Computed values

Crystal; Symmetry; Method; Remark; Result
WTaCo8Al2; P3m1; r²SCAN; doubtful; "volume of the conventional unit cell 146.4 Å³; number of atoms in the cell 12"
Ti3Mo2Ni; P4/mmm; r²SCAN; -; "volume of the conventional unit cell 89.81 Å³; number of formula units Z 1"
PbSnSb2; R3m, no. 160; PBE+D3(BJ); -; "volume of the conventional unit cell (hexagonal axes) 480.3 Å³; number of formula units Z 3; volume per atom 40.02 Å³"
LiSbO3; R3c, no. 161; HSE; -; "volume of the conventional unit cell (hexagonal axes) 305.1 Å³; number of atoms in the cell 30; volume per atom 10.17 Å³"
Pd3Pt2In6; P4/mmm; GGA-PBE; -; "volume of the conventional unit cell 212.6 Å³; number of formula units Z 1"
LaRu2Ge2N; Fmmm, no. 69; GGA-PBEsol; -; "volume of the conventional unit cell (Z = 4) 410.4 Å³; volume per atom 17.10 Å³"
Mg3S2Se; R3, no. 146; r²SCAN; -; volume of the conventional unit cell (hexagonal axes, Z = 6) 853.8 Å³
Ir5Ni; P4/mmm, no. 123; SevenNet-0 (machine-learned potential); -; "volume of the conventional unit cell (6 atoms) 83.67 Å³; volume per atom 13.95 Å³"
La4Si2O7S3; I4_1/amd, no. 141; r²SCAN; -; "volume of the conventional unit cell 2135 Å³; number of atoms in the cell 128"
GeSiTe3; P-1, no. 2; r²SCAN; -; "volume of the conventional unit cell 377.4 Å³; number of formula units Z 2; volume per atom 37.74 Å³"
InSb3Se3Te3; Pm; r2SCAN+rVV10; -; volume of the conventional unit cell (Z = 1) 297.0 Å³
corundum-type In2O3; -; HSEsol; -; "volume of the conventional unit cell (hexagonal axes, 30 atoms) 371.3 Å³; volume per atom 12.38 Å³"
NaLiLa7Co4Zn4B4; I4mm; r2SCAN+rVV10; -; volume of the conventional unit cell (Z = 2) 871.5 Å³
BeHgGe2As4; I-42m, no. 121; r²SCAN; -; "volume of the conventional unit cell 357.3 Å³; number of formula units Z 2; volume per atom 22.33 Å³"
β-LiGaO2; -; MS2; -; volume of the conventional unit cell (16 atoms) 171.5 Å³
RbLaSiS4; Pnma, no. 62; r²SCAN; -; volume of the conventional unit cell (28 atoms) 763.0 Å³
Zr2CrAu; P4/mmm, no. 123; GGA-PBEsol; -; "volume of the conventional unit cell 71.02 Å³; number of formula units Z 1; volume per atom 17.75 Å³"
Ca2MgCu4Si3; P-4m2, no. 115; r²SCAN; -; "volume of the conventional unit cell 168.3 Å³; number of formula units Z 1"
Pd4In3Ga; P4/mmm, no. 123; r²SCAN; -; "volume of the conventional unit cell 133.8 Å³; number of formula units Z 1"
Sc4Ru3Pd; I41/amd; GAM; -; "volume of the conventional unit cell 551.8 Å³; number of atoms in the cell 32"
Sn3Bi2; R-3m; r2SCAN+rVV10; -; "volume of the conventional unit cell (hexagonal axes) 1083 Å³; number of formula units Z 6"
Ca2MgHgAs4; I-4m2, no. 119; r²SCAN; -; "volume of the conventional unit cell 363.0 Å³; number of formula units Z 2"
Na2BeTiS4; I-4, no. 82; r²SCAN; -; volume of the conventional unit cell (16 atoms) 353.6 Å³
YZrSbO6; P-31m; GGA-PBEsol; -; volume of the conventional unit cell (18 atoms) 241.2 Å³
HgF; I4/mmm, no. 139; BLYP; -; "volume of the conventional unit cell 177.7 Å³; number of atoms in the cell 8"
CdMoTeO6; P-42_1m, no. 113; BEEF-vdW; -; "volume of the conventional unit cell 277.2 Å³; number of atoms in the cell 18"
TiPt2Al4; R-3m; r²SCAN; -; "volume of the conventional unit cell (hexagonal axes, 21 atoms) 331.0 Å³; volume per atom 15.76 Å³"
SrCo2GeP; I4mm, no. 107; r²SCAN; -; volume of the conventional unit cell (10 atoms) 171.3 Å³
LaPdP; P63/mmc; PET-MAD-S 1.6 (machine-learned potential); -; volume of the conventional unit cell (Z = 2) 126.8 Å³
TaMn; Pm-3m; LAK; -; volume of the conventional unit cell (Z = 1) 29.53 Å³
CuMnCl4; I-4m2, no. 119; r2SCAN+U; -; volume of the conventional unit cell (12 atoms) 267.7 Å³
chalcopyrite LiGaTe2; I-42d, no. 122; GGA-PBE; -; volume of the conventional unit cell (Z = 4) 492.0 Å³